Simulation summary

Formula, Symmetry, Method, Result, observed
NpSeBr, Pmmn, r2SCAN+rVV10 shifted to the HSE06 gap, refractive index n_a at 589 nm 2.56; refractive index n_b at 589 nm 2.65; real part of the refractive index for E ∥ c at 589 nm 2.27, -
trigonal zinc indium selenide, P3m1, r2SCAN+rVV10 shifted to the HSE06 gap, ordinary refractive index at 589 nm 3.19; real part of the refractive index for E ∥ c at 589 nm 4.01, -
orthorhombic BaSrZnAs₂, Cmc2₁, r2SCAN+rVV10 shifted to the HSE06 gap, refractive index n_a at 589 nm 3.70; refractive index n_b at 589 nm 3.57; real part of the refractive index for E ∥ c at 589 nm 3.55, -
CaMg2P2, P-3m1, r2SCAN shifted to the HSE06 gap, ordinary refractive index at 589 nm 2.84; real part of the refractive index for E ∥ c at 589 nm 2.91, -
orthorhombic anhydrous zinc sulfate, Cmcm, r2SCAN shifted to the HSE06 gap, refractive index n_a at 589 nm 1.69; refractive index n_b at 589 nm 1.70; real part of the refractive index for E ∥ c at 589 nm 1.71, "ZnSO4 (zinkosite, Pnma): refractive index = 1.669 (at 589 nm)"
monoclinic TlYBeF₆, P2₁/m, r2SCAN shifted to the HSE06 gap, n(589 nm) at 40° from the a axis 1.63; n at 589 nm along the indicatrix axis 17° from the crystallographic c axis 1.64; refractive index n_b at 589 nm 1.65, -
monoclinic CrNbMoO₆, C2/c, r2SCAN+U shifted to the HSE06 gap, n at 589 nm along the indicatrix axis 12° from the crystallographic c axis 2.48; n(589 nm) at 13° from the a axis 2.69; refractive index n_b at 589 nm 2.95, -
C19H18O2, Cc, r2SCAN+rVV10 shifted to the HSE06 gap, refractive index n_b at 589 nm 1.75; n at 589 nm along the indicatrix axis 8° from the crystallographic c axis 1.80; 589 nm index of refraction with vibration direction approximately normal to (100) 2.06, -
triclinic C₁₁H₁₁NO₅Zn, P1̄, r2SCAN+rVV10 shifted to the HSE06 gap, n at 589 nm along the indicatrix axis 33° from the crystallographic c axis 1.63; refractive index for 589 nm light polarised at an angle of 38° to the b-axis 1.73; n(589 nm) at 31° from the a axis 1.79, -
orthorhombic LaZnInS₃, Pnma, r2SCAN shifted to the HSE06 gap, refractive index n_a at 589 nm 2.98; refractive index n_b at 589 nm 2.95; real part of the refractive index for E ∥ c at 589 nm 3.21, -
wadeite-type Rb₂ZrSi₃O₉, -, r2SCAN shifted to the HSE06 gap, ordinary refractive index at 589 nm 1.64; real part of the refractive index for E ∥ c at 589 nm 1.67, -
tetragonal Fr₂NbBr₅Cl, I4mm, r2SCAN+rVV10 shifted to the HSE06 gap, ordinary refractive index at 589 nm 2.00; real part of the refractive index for E ∥ c at 589 nm 2.02, -
monoclinic Rb₂SrCd₂Te₄, C2/m, r2SCAN+rVV10 shifted to the HSE06 gap, n at 589 nm along the indicatrix axis 22° from the crystallographic c axis 2.58; refractive index n_b at 589 nm 2.61; n(589 nm) at 42° from the a axis 2.62, -
monoclinic Rb₂ZrMo₃O₁₂, C2/c, r2SCAN shifted to the HSE06 gap, real part of the refractive index for E ∥ c at 589 nm 1.86; refractive index n_b at 589 nm 1.90; n(589 nm) for E ⊥ bc 1.93, -
tetragonal Cs₂HgSiTe₄, I4̄2m, r2SCAN+rVV10 shifted to the HSE06 gap, ordinary refractive index at 589 nm 2.90; real part of the refractive index for E ∥ c at 589 nm 3.14, -
orthorhombic AgZnF₃, Cmcm, r2SCAN shifted to the HSE06 gap, refractive index n_a at 589 nm 1.64; refractive index n_b at 589 nm 1.63; real part of the refractive index for E ∥ c at 589 nm 1.63, -
CsAgBeCl4, P21/m, r2SCAN+rVV10 shifted to the HSE06 gap, refractive index n_b at 589 nm 1.76; n at 589 nm along the indicatrix axis 17° from the crystallographic c axis 1.77; n(589 nm) at 33° from the a axis 1.79, -
triclinic Li₃Nb₄O₁₂, P1, r2SCAN shifted to the HSE06 gap, n at 589 nm along the indicatrix axis 60° from the crystallographic c axis 2.35; refractive index for 589 nm light polarised at an angle of 47° to the b-axis 2.36; n(589 nm) at 31° from the a axis 2.57, -
monoclinic NaBC₆H₃F₅, P2₁, r2SCAN+rVV10 shifted to the HSE06 gap, n(589 nm) at 37° from the a axis 1.53; refractive index n_b at 589 nm 1.72; n at 589 nm along the indicatrix axis 37° from the crystallographic c axis 1.79, -
tetragonal HfZr₂Ni₄Bi₂Sb₂, I4̄2m, r2SCAN shifted to the HSE06 gap, ordinary refractive index at 589 nm 5.20; real part of the refractive index for E ∥ c at 589 nm 5.41, -
tetragonal FeTiMoO₆, P4₂nm, r2SCAN+U shifted to the HSE06 gap, ordinary refractive index at 589 nm 3.25; real part of the refractive index for E ∥ c at 589 nm 2.47, -
PbSe, P63/mmc, r2SCAN+rVV10 shifted to the HSE06 gap, ordinary refractive index at 589 nm 3.57; real part of the refractive index for E ∥ c at 589 nm 5.21, PbSe (Fm-3m): refractive index = 4.6 (at 3000 nm)
Cu2MnGeS4, Pmn21, r2SCAN shifted to the HSE06 gap, refractive index n_a at 589 nm 2.94; refractive index n_b at 589 nm 3.05; real part of the refractive index for E ∥ c at 589 nm 3.07, -
K3Nd3P4S16, C2/c, r2SCAN+rVV10 shifted to the HSE06 gap, n at 589 nm along the indicatrix axis 25° from the crystallographic c axis 2.17; refractive index n_b at 589 nm 2.18; n(589 nm) at 25° from the a axis 2.25, -